Ba2GaSbO6 in Fm-3m / HSE06 / volume of the conventional unit cell (Z = 4) 521.4 Å³